Computed values

Y2Mg2In [Cmmm, #65]; r2SCAN; volume 26.1 Å3/atom
C18H14Cl2N2Zn [P-1, #2]; r2SCAN+rVV10 shifted to the HSE06 gap; index of refraction at 589 nm along a principal axis tilted 37° from b 1.74; refractive index at 23° from [001] at a wavelength of 589 nm 1.98; principal refractive index at 589 nm (54° from a) 2.09
MgPd2Ag2 [C2/m]; r2SCAN; average Bader charge of Mg 1.60 e; average Bader charge of Pd -0.59 e; average Bader charge of Ag -0.21 e
scheelite ZrGeO4; r2SCAN; Eg (r2SCAN, 300 K) 3.91 eV
BaSe2S [P-421m, #113], at 300 kelvin; r2SCAN+rVV10; cutoff frequency for 50% of the phonon heat transport in 100 nm grains 44 cm^-1; cutoff frequency for 90% of the phonon heat transport in 100 nm grains 91 cm^-1
Sr2CrN3 [P-1], Cr vacancy; r2SCAN with HSE06 band edges; (2+/+) thermodynamic transition level above the valence band edge 0.31 eV; (2+/+) thermodynamic transition level below the conduction band edge 1.64 eV; (+/0) thermodynamic transition level above the valence band edge 1.26 eV; (+/0) thermodynamic transition level below the conduction band edge 0.70 eV
HfRhIn5 [P4/mmm], at 2 GPa; TPSS; calculated band gap Eg 0.00 eV
NaCdP [F-43m, #216], using the NaCdAs cell parameters; LC-ωPBE; calculated lowest direct bandgap 4.991 eV
RbCu3Sc2S5 [Cmcm]; r2SCAN; me* along a 0.55 m_e; electron mass parallel to the b-axis 4.0 m_e; electron effective mass along c 35 m_e
Ti2NbPt [Fm-3m, #225]; r2SCAN; E_f -0.58 eV/atom
C16H13ClOS [Cc, #9]; r2SCAN+rVV10; bulk modulus B0 12 GPa
LaNiB3O7 [Cmme, #67]; r2SCAN+U; La root mean square displacement (1D RMSD) at 298 K 0.065 angstrom; Ni root mean square displacement (1D RMSD) at 298 K 0.058 angstrom; B root mean square displacement (1D RMSD) at 298 K 0.059 angstrom; O root mean square displacement (1D RMSD) at 298 K 0.063 angstrom
Y6C2SeS3 [C2/m, #12]; r2SCAN; width of the hyperbolic frequency range 0.00 eV; mean interband ε″ (800–2500 nm) 7.8
Zr2CrMnFe2 [Cmcm, #63]; PBEsol; volume 13.9 Å3/atom
Au3AgZn4(11-20) slab [R-3m, #166], 11.0 Å thick; HSE06; calculated band gap Eg 0.00 eV
cubic HoRh (110)/cubic RbCl (110) contact, coincidence cell 3; r2SCAN+rVV10 with HSE06 band edges (remark: this method failed a lab check: a barrier's change between two metals on one substrate; 4f levels left out); n-type Schottky barrier 1.42 eV; p-type Schottky barrier 4.88 eV
C17H13BrClNO [P-1, #2]; r2SCAN+rVV10; electron band mass 5.50 m_e
Ti2Co7 [Fmmm]; r2SCAN; zz component of the Ti electric-field-gradient tensor in its principal axis system 2.13 ×10²¹ V/m²; (Vxx − Vyy)/Vzz at the Ti site 0.80; absolute value of the nuclear quadrupole coupling constant of titanium 12.7 MHz; highest-frequency Ti NQR line 2.54 MHz
TlBe2F5 [C2/c], electrons; r2SCAN with spin–orbit coupling; S (300 K, doping 1e+18 cm⁻³) -471 uV/K; S (300 K, doping 1e+19 cm⁻³) -277 uV/K; S (300 K, doping 1e+20 cm⁻³) -113 uV/K
Heusler CuAuZn2 [Fm-3m, #225]; r2SCAN; majority-minus-minority spin polarisation of the current 0.00 %; minimum plasma frequency over all directions 9.37 eV; ħω_p (largest principal component) 9.37 eV; resistivity scaling figure of merit ρ0 × λ 8.1 10⁻¹⁶ Ω m²; ρ0λ along the optimal transport axis 8.1 10⁻¹⁶ Ω m²; highest ρλ among the transport axes 8.1 10⁻¹⁶ Ω m²
SrPd(PO4)2 [P-3, #147]; r2SCAN; B/G 1.46; compressional wave velocity 5.42 km s⁻¹; shear sound velocity 3.24 km s⁻¹; average speed of sound 3.59 km s⁻¹; Debye temperature (ΘD) 466 K; minimal lattice thermal conductivity (k_min) 1.3 W/(m·K)
BaZn5 [Cmcm, #63]; r2SCAN; average Bader volume of Ba 27.3 Å³; average Bader volume of Zn 18.1 Å³
MgZrPtPd [F-43m, #216], Zn(Mg) defect, site fraction 1/8; PBEsol; substitution energy 0.35 eV
MoRu2Ni [P4/mmm, #123]; WC; density of electronic states g(E) within roughly 0.2 eV on either side of the Fermi level 0.714 states/eV per atom; average band velocity magnitude at EF 4.306 10⁵ m/s